Q: What does r²SCAN give for melt-quenched amorphous Al–La–Si–O (26.4 at.% Al, 10.3 at.% La, 2.8 at.% Si and 60.6 at.% O) (remark: a learned potential made the glass)?
A: The dielectric constant κ (static) is 11.425.